Benchmark for monoclinic Ag2CO3

### Entropy at 300 K
| source | value | notes |
|---|---|---|
| PET-OMAD-S (machine-learned potential) | 160.8 J/(K mol Ag2CO3) | calculated |
| DFT (r2SCAN) | 161.7 J/(K mol Ag2CO3) | calculated |
| DFT (PBEsol) | 160.4 J/(K mol Ag2CO3) | calculated |
| measured | 167.4 J/(mol K) | standard entropy, 298 K |
| measured | 167.36 J/(mol K) | standard entropy, 298 K |
| measured | 167 J/(mol K) | standard entropy, monoclinic, 298 K |
| measured | 167.3 J/(mol K) | standard entropy, 298 K |

### Density
| source | value | notes |
|---|---|---|
| PBE+D3 | 6.02 g/cm³ | calculated |
| HSE06+D3 | 6.16 g/cm³ | calculated |
| r2SCAN+rVV10 | 6.32 g/cm³ | calculated |
| r2SCAN+D4 | 6.25 g/cm³ | calculated |
| optB86b-vdW | 6.1 g/cm³ | calculated |
| DFT (PBEsol) | 6.18 g/cm³ | calculated |
| DFT (r2SCAN) | 6.1 g/cm³ | calculated |
| hybrid DFT (HSE06) | 5.57 g/cm³ | calculated |
| DFT (PBE) | 5.595 g/cm³ | calculated |
| measured | 6077 kg/m³, or 6.077 g/cm³ | 298 K |
| measured | 6.08 g/cm³ | 298 K |

### Heat capacity at 300 K
| source | value | notes |
|---|---|---|
| DFT (PBEsol) | 109.9 J/(K mol Ag2CO3) | calculated |
| DFT (r2SCAN) | 109.2 J/(K mol Ag2CO3) | calculated |
| PET-OMAD-S (machine-learned potential) | 109.8 J/(K mol Ag2CO3) | calculated |
| measured | 26.62 cal/(mol K) | heat capacity, 290.2 K |
| measured | 112.3 J/(mol K) | heat capacity, 298 K |
| measured | 112.26 J/(mol K) | heat capacity, 298 K |
| measured | 112.1 J/(mol K) | heat capacity, 298 K |